## Sn15Os3O14 in Cm
DFT-r2SCAN results
⟨V_Bader⟩(Sn): 18.2 Å³
⟨V_Bader⟩(Os): 24.8 Å³
⟨V_Bader⟩(O): 14.1 Å³

## La₂ONBr in C2/m
DFT-r2SCAN results
⟨V_Bader⟩(La): 21.9 Å³
⟨V_Bader⟩(O): 16.1 Å³
⟨V_Bader⟩(N): 17.5 Å³
⟨V_Bader⟩(Br): 37.9 Å³